At the PET-OMat-S+D3(BJ) (machine-learned potential) level, GaAl2P2As (I-4m2) shows a min. optical phonon freq. at Γ (imag. as negative) of 90.65 cm-1, a κl,avg (300 K) of 41.86 W/m-K, a basal-plane (⊥ c) lattice thermal conductivity at T = 300 K of 46.72 W/m-K and a mean κ_lat of the monoisotopic crystal at T = 300 K of 42.73 W/m-K.